{"formula": "tetragonal TlInSe₂", "sg": "No. 140", "case": "temperature: 600, doping: 19", "xc": "scattering in proportion to the density of states in r2SCAN with spin-orbit coupling", "n-type Seebeck coefficient S (10¹⁹ cm⁻³, 600 K, DOS-proportional scattering) [uV/K]": -245, "Seebeck coefficient at 600 K and a hole concentration of 10¹⁹ cm⁻³ (scattering rate proportional to the DOS) [uV/K]": 265}
{"formula": "K3Au3P2", "sg": "R-3m", "case": "temperature: 600, doping: 19", "xc": "scattering in proportion to the density of states in r2SCAN", "n-type Seebeck coefficient S (10¹⁹ cm⁻³, 600 K, DOS-proportional scattering) [uV/K]": -267, "Seebeck coefficient at 600 K and a hole concentration of 10¹⁹ cm⁻³ (scattering rate proportional to the DOS) [uV/K]": 421}